DFT results

crystal, space group, method, volume [Å³ per atom]
Fe3Pt2Ni5, P4/mmm, SevenNet-l3i5 (machine-learned potential), 12
Rb2Cu9CdV6O26, Pm, r2SCAN+U, 12